DFT results

| formula | symmetry | case | method | Seebeck coefficient S at T = 300 K and doping concentration 1e+18 cm⁻³ [μV/K] | Seebeck coefficient S at T = 300 K and doping concentration 1e+19 cm⁻³ [μV/K] | Seebeck coefficient S at T = 300 K and doping concentration 1e+20 cm⁻³ [μV/K] | Seebeck coefficient S at T = 300 K and doping concentration 1e+21 cm⁻³ [μV/K] |
|---|---|---|---|---|---|---|---|
| LaY₃O₆ | C2 | CB electrons | r2SCAN + SOC | -432 | -239 | -84 | -9 |
| Y₂Cu₂O₂TeSe | P4mm | holes in the valence band | r2SCAN + SOC | 480 | 292 | 158 | 85 |